Calculated properties

| Formula | Space group | Functional | r2SCAN-calculated ε_inf |
|---|---|---|---|
| KCuZrSe3 | Cmcm | DFT (r2SCAN) | 8.79 |
| AlAsSe | Pm | DFT (r2SCAN) | 6.11 |
| LiCaPaF8 | I-4 | DFT (r2SCAN) | 2.34 |
| Na9Be3B10O21(BO3) | R3 | DFT (r2SCAN) | 2.26 |
| MoSeS | P-3m1 | DFT (r2SCAN) | 12.34 |
| ordered Ge0.5Si0.5As | Cm | DFT (r2SCAN) | 9.54 |
| NbO2I | Ama2 | DFT (r2SCAN) | 6.29 |
| (SF6)(F2) | R-3 | DFT (r2SCAN) | 1.75 |